With DFT (PBE), we obtain for TbPd2CuIn2 (P-3m1) a cell volume V (6 atoms) of 113.9 Å³.

With DFT (PBE), we obtain for zinc titanium oxide (ZnTiO3) (No. 33) a unit cell volume of 208.7 Å³, a number of atoms in the cell of 20 and a volume per atom of 10.44 Å³.

Calculations on SbAs3Se6 (No. 1) with r2SCAN+D4 yield a unit cell volume of 545.6 Å³ and a number of atoms in the cell of 20.

Calculations on Si2GeO6 (No. 21) with PET-OMat-S (machine-learned potential) yield a volume of the conventional unit cell (18 atoms) of 268.0 Å³.

With HSE06 hybrid DFT, we obtain for Cs8SeSTe2 (No. 10) a cell volume of 645.7 Å³ and a number of formula units Z of 1.

With r2SCAN meta-GGA, we obtain for intermetallic Ni3Cu (No. 59) a unit-cell volume of 85.84 Å³ and a number of atoms in the cell of 8.

Calculations on NH4In2Br3 (No. 111) with r2SCAN meta-GGA yield a cell volume (10 atoms) of 191.0 Å³ and a volume per atom of 19.10 Å³.

Calculations on Sr2NiMoO6 (I4/m) with r2SCAN+U+rVV10 yield a unit cell volume (20 atoms) of 241.6 Å³.